Simulation summary

Rb5LaMo4O16 (space group P2/m) by r2SCAN -> hole eff. mass (a direction) 5.9 m_e, hole effective mass along the b axis 13 m_e
monoclinic SnMgGe$_2$O$_6$ (space group C2/c, monoclinic) by r2SCAN -> 4p orbital population per Ge atom (occupied states) 1.0, mean energy of the filled germanium 4p states measured from the valence band edge -5.61 eV, 2p orbital population per O atom (occupied states) 5.1, mean energy of the filled oxygen 2p states measured from the valence band edge -3.93 eV
rhombohedral Li$_7$N$_2$Cl (space group R$\bar{3}$m, rhombohedral) by r2SCAN -> effective hole mass parallel to the ab plane 1.1 m_e
WTe2 (space group P-6m2) by r2SCAN + SOC (remark: The undoped crystal's own electrons and holes change the coefficient by 10 μV/K or more up to 10¹⁹ per cm³ at 900 K, and the second set's often at heavier doping and lower temperature too. Those values hang on the gap, and on giving electrons and holes the same relaxation time. r2SCAN usually makes a gap too narrow) -> Seebeck coefficient along a at zero doping and T = 600 K -28 μV K⁻¹, Seebeck coefficient along a at zero doping and T = 900 K -53 μV K⁻¹
rhombohedral YMg$_2$PO$_6$ (space group R3, rhombohedral) by r2SCAN -> average electron effective mass 1.26 m_e
Ac2CoSnO6 (space group C2/m) by r2SCAN+U -> volume 13.6 Å^3/atom
tetragonal Sc$_6$CuN$_4$ (space group I4/mmm, tetragonal), (114) surface plane by r2SCAN -> vacuum work function 2.78 eV
monoclinic Ru$_2$La$_2$Si$_2$C (space group C2/m, monoclinic) by r2SCAN -> principal EFG component V$_{zz}$ at the La site 5.14 ×10²¹ V/m², (V$_{xx}$ − V$_{yy}$)/V$_{zz}$ at the La site 0.50, La quadrupolar coupling constant C$_Q$ (absolute value) 25.6 MHz, highest pure quadrupole resonance frequency of lanthanum 5.35 MHz, principal EFG component V$_{zz}$ at the Ru site -2.78 ×10²¹ V/m², (V$_{xx}$ − V$_{yy}$)/V$_{zz}$ at the Ru site 0.38
NdPt2Ge2 (space group I4/mmm) by r2SCAN -> real part ε$_1$ of the complex permittivity for 633 nm light -1.7, Im(ε) at 633 nm 8.6
tetragonal MoLa$_2$O$_6$ (space group I4$_1$/acd, tetragonal) by r2SCAN (remark: without LO-TO splitting) -> highest Γ-point phonon frequency 916 1/cm
rhombohedral Mo$_{16}$YO$_{44}$ (space group R$\bar{3}$, rhombohedral) by r2SCAN -> G-modulus 32 GPa, E-modulus 75 GPa
monoclinic BaNpO$_2$(PO$_4$)·H$_2$O (space group P2$_1$/c, monoclinic), (011) surface plane, H (out of OH) termination above O (out of OH), NpO$_2$ (out of NpO$_2$H), O, H (out of NpO$_2$H), H, H (out of OH), O (out of OH) and P, from the bulk band edges by r2SCAN -> CBM depth below vacuum 2.97 eV